DFT results

With optB86b-vdW, we obtain for silver carbonate (C2/c, No. 15) a unit cell volume (24 atoms) of 308.4 Å³ and a volume per atom of 12.85 Å³.

Calculations on ordered CdS$_{0.75}$Te$_{0.25}$ (Amm2, No. 38) with HSE06 hybrid DFT yield a unit cell volume (16 atoms) of 445.1 Å³.